When Mn<sub>3</sub>Sr<sub>2</sub>O<sub>8</sub> [C2/m] is calculated with r2SCAN+U, the bulk modulus is 134 GPa.
We ran DFT-r2SCAN on Pd<sub>9</sub>Cr<sub>2</sub>V [P4/mmm] and found that its bulk modulus is 170 GPa.
We ran DFT-r2SCAN on Nb5Mo4 [I4/mmm] and found that its bulk modulus is 217 GPa.
When Hf<sub>5</sub>C<sub>4</sub>N [Immm] is calculated with MACE-MPA-0 (machine-learned potential), the bulk modulus is 294 GPa.
When ZrCu<sub>2</sub>Se<sub>2</sub>S [C2/m] is calculated with DFT-r2SCAN, the bulk modulus is 55 GPa.
We ran DFT-r2SCAN on ZrHf<sub>2</sub>Ca<sub>3</sub>N<sub>6</sub> [C2/m] and found that its bulk modulus is 179 GPa.
When In<sub>3</sub>AgP<sub>2</sub>Te<sub>2</sub> [P-4m2] is calculated with r2SCAN+rVV10, the bulk modulus is 56 GPa.
When FeAlN2 [P-4m2] is calculated with DFT-r2SCAN, the bulk modulus is 190 GPa.
When spinel NiLi<sub>2</sub>Ge<sub>3</sub>O<sub>8</sub> is calculated with r2SCAN+U, the bulk modulus is 148 GPa.
We ran DFT-r2SCAN on Ni<sub>7</sub>Mo [P-6m2] and found that its bulk modulus is 240 GPa.
When In2AlP2As [Cm] is calculated with DFT-PBEsol, the bulk modulus is 69 GPa.
We ran DFT-r2SCAN on PtTa [P4/mmm] and found that its bulk modulus is 267 GPa.
When NiLa<sub>3</sub>C<sub>4</sub> [C2/m] is calculated with DFT-r2SCAN, the bulk modulus is 91 GPa.
We ran DFT-r2SCAN on HfPd2Zn [I4/mmm] and found that its bulk modulus is 169 GPa.
We ran DFT-PBEsol on Mg<sub>2</sub>SiTe<sub>4</sub> [I-42m] and found that its bulk modulus is 23 GPa.
When CaFeCoP2 [I-4m2] is calculated with DFT-r2SCAN, the bulk modulus is 90 GPa.
We ran DFT-PBEsol on Pt<sub>2</sub>Hf [I4/mmm] and found that its bulk modulus is 215 GPa.
We ran DFT-r2SCAN on Hf<sub>6</sub>ZnN<sub>4</sub> [Cmcm] and found that its bulk modulus is 214 GPa.
We ran DFT-r2SCAN on MnCo2Zn2 [R-3m] and found that its bulk modulus is 136 GPa.
When TlTc<sub>2</sub>Zr<sub>3</sub> [P4/mmm] is calculated with DFT-r2SCAN, the bulk modulus is 139 GPa.
When NaSi<sub>2</sub>N<sub>3</sub> [Cmc2<sub>1</sub>] is calculated with DFT-r2SCAN, the bulk modulus is 200 GPa.
We ran DFT-r2SCAN on CuMg<sub>2</sub>Sc [I4/mmm] and found that its bulk modulus is 58 GPa.
We ran DFT-r2SCAN on TiGeO<sub>4</sub> [I-4m2] and found that its bulk modulus is 204 GPa.
When VTcOF5·4H2O [P21] is calculated with r2SCAN+U+rVV10, the bulk modulus is 40 GPa.
When Al<sub>4</sub>Zn<sub>3</sub>Ba<sub>4</sub>Si<sub>16</sub> [P-43n] is calculated with DFT-r2SCAN, the bulk modulus is 68 GPa.
When Bi<sub>3</sub>Gd<sub>5</sub> [P6<sub>3</sub>/mcm] is calculated with r2SCAN+rVV10, the bulk modulus is 60 GPa.
When ordered Ca<sub>3</sub>In<sub>0.5</sub>Ga<sub>0.5</sub> [I4/mmm] is calculated with DFT-r2SCAN, the bulk modulus is 25 GPa.
We ran DFT-r2SCAN on Al<sub>4</sub>NiLu [Cmcm] and found that its bulk modulus is 105 GPa.
We ran PET-OMat-S (machine-learned potential) on rhombohedral cobalt aluminum fluoride (CoAlF6) [R-3, rhombohedral] and found that its bulk modulus is 34 GPa.
When NiCaGe<sub>2</sub>Si [I4mm] is calculated with DFT-r2SCAN, the bulk modulus is 93 GPa.
We ran DFT-r2SCAN on Pt3CuZn4 [I4/mmm] and found that its bulk modulus is 179 GPa.
We ran r2SCAN+U on BiMn<sub>3</sub>B<sub>4</sub>O<sub>12</sub> [C2] and found that its bulk modulus is 148 GPa.